Calculated properties

SnGeSi18 in Cm was studied in GFN1-xTB (tight binding), where its cell volume V equals 899.9 Å³ and its number of formula units Z equals 2.
Sc(CN2)F in Pmmm was studied in r2SCAN meta-GGA, where its cell volume V equals 71.40 Å³ and its number of atoms in the cell equals 5.
Within DFT (PBEsol), CrRh2Te4 in C2/m is found to have a cell volume V (Z = 2) of 303.7 Å³.
Within SCAN, Mo in Im-3m is found to have a cell volume V of 31.15 Å³, a number of atoms in the cell of 2 and a volume per atom of 15.58 Å³.
Within DFT (PBEsol), Al₂InO₆Sc in P-3m1 is found to have a cell volume V (Z = 1) of 106.4 Å³.
CdHgTe₃Zn in Imm2 was studied in DFT (PBEsol), where its cell volume V equals 386.7 Å³, its number of formula units Z equals 2 and its volume per atom equals 32.23 Å³.
Within DFT (PBEsol), FeSi in Pm-3m is found to have a cell volume V (Z = 1) of 20.36 Å³.
Within r2SCAN meta-GGA, Ag₂CTi₂ in R-3m is found to have a cell volume V (hexagonal axes, Z = 3) of 222.3 Å³.
Within r2SCAN meta-GGA, Cr₄GaSe₈ in F-43m is found to have a cell volume V of 1129 Å³ and a number of atoms in the cell of 52.
CdNa₃Ni₄O₈ in C2/m was studied in r2SCAN meta-GGA, where its cell volume V equals 643.8 Å³ and its number of atoms in the cell equals 64.
calcium peroxide in Pnma was studied in HSE06 hybrid DFT, where its cell volume V (24 atoms) equals 305.5 Å³.
Within PET-MAD-S 1.6 (machine-learned potential), CsRbAu2Se2 in Amm2 is found to have a cell volume V of 419.8 Å³ and a number of formula units Z of 2.
Within r²SCAN+rVV10, AlI₅NbTe₂ in C2/m is found to have a cell volume V (Z = 4) of 1379 Å³ and a volume per atom of 38.31 Å³.
Ag₇S₄ in P2₁ was studied in r2SCAN meta-GGA, where its cell volume V (22 atoms) equals 446.4 Å³ and its volume per atom equals 20.29 Å³.
Within PET-MAD-S 1.6 (machine-learned potential), Mg2SnSiN4 in I-4 is found to have a cell volume V of 195.4 Å³ and a number of atoms in the cell of 16.
Cl₆Na₂SnZn in R3 was studied in DFT (PBEsol), where its cell volume V (hexagonal axes) equals 730.2 Å³ and its number of atoms in the cell equals 30.